Computed values

* Al2SrGe2O8 (P-3, no. 147), T = 300 K: DFT-r2SCAN ω at 50% κph accumulation 63 cm⁻¹, ω at 90% κph accumulation 198 cm⁻¹